Within DFT (r2SCAN), double perovskite Ba2ScNbO6 in Fm-3m is found to have a nearest neighbours (Nb–O) of 2.00 Å, a nearest neighbours (Sc–O) of 2.12 Å and a nearest neighbours (Ba–O) of 2.91 Å.